First-principles data

Within r²SCAN with spin–orbit coupling, In5As3S3 [Pmm2, No. 25] (remark: The undoped crystal's own electrons and holes change the coefficient by 10 μV/K or more up to 10¹⁸ per cm³ at 900 K, and the second set's often at heavier doping and lower temperature too. Those values hang on the gap, and on giving electrons and holes the same relaxation time. r2SCAN usually makes a gap too narrow. HSE06 gives these bands a gap of 0.98 eV) is found to have an intrinsic b-axis thermopower at 600 K of -639 μV K⁻¹, an intrinsic b-axis thermopower at 900 K of -453 μV K⁻¹, an intrinsic Seebeck coefficient along the c axis at 600 K of -432 μV K⁻¹ and an intrinsic Seebeck coefficient along the c axis at 900 K of -331 μV K⁻¹.